Simulation summary

GeTiO₄ [Pmn2₁] | PBEsol | conventional cell volume (Z = 2): 118.9 Å³ | volume per atom: 9.905 Å³